First-principles data

Ba3Ti2O7 [Fmm2] / r2SCAN / peak center of the strongest Raman line: 286 cm⁻¹ / strongest Raman peak area as % of total spectral area: 21 / Raman scattering efficiency of the most intense mode: 680 ×10⁻⁹ per cm per sr / differential Raman cross section per unit volume summed over all lines: 3300 ×10⁻⁹ per cm per sr / average ion-clamped dielectric constant: 4.88
K2Pb2Ge2O7 [P-3] / r2SCAN / distance to the convex hull: 0.0 meV per atom / cohesive energy per atom: 4.45 eV/atom / ρ: 5.43 g/cm^3 / SOC-corrected formation energy: -1.728 eV/atom